tetragonal Zn2BeSe2Br2 in P-421m, no. 113 | a calculation of effective masses (r²SCAN on HSE06's structure, without spin-orbit coupling) | magnitude of the exchange splitting of the conduction band edge 0.00 eV | vertical energy gap from the conduction band edge to the next band up 0.69 eV | smallest energy separation to the next band among states near the valence band maximum 0.00 eV | mh* along the lightest direction 0.69 m0 | energy separation between the VBM and the opposite-spin valence band edge 0.00 eV | VB1–VB2 splitting at the VBM 0.00 eV